Simulation summary

Q: What does DFT (PBEsol) give for tetragonal CuZr3Hf2 (P4/mmm)?
A: The cell volume V (6 atoms) is 121.2 Å³.

Q: What does r2SCAN meta-GGA give for Hf3PdNi2 (P4/mmm) (remark: doubtful)?
A: The cell volume V is 99.36 Å³, the number of atoms in the cell is 6 and the volume per atom is 16.56 Å³.

Q: What does r²SCAN+rVV10 give for OsO2F (C2/c)?
A: The cell volume V is 202.6 Å³ and the number of formula units Z is 4.

Q: What does PET-OMAD-S (machine-learned potential) give for LaAgO2 (R-3m)?
A: The cell volume V (hexagonal axes, 12 atoms) is 226.4 Å³ and the volume per atom is 18.87 Å³.

Task: estimate the HSE06 hybrid DFT result for SrCaSe3S (Aem2).
Answer: cell volume V 605.4 Å³ and number of formula units Z 4

Task: estimate the r2SCAN meta-GGA result for orthorhombic SnGa2Sr3Si (Imm2).
Answer: cell volume V (14 atoms) 405.3 Å³ and volume per atom 28.95 Å³

Q: What does LAK give for monoclinic Bi2PS2 (C2/m)?
A: The cell volume V is 550.4 Å³ and the number of formula units Z is 4.

Task: estimate the DFT (PBE) result for trigonal Zn2Cd3CuO6 (P3m1).
Answer: cell volume V (24 atoms) 348.4 Å³ and volume per atom 14.52 Å³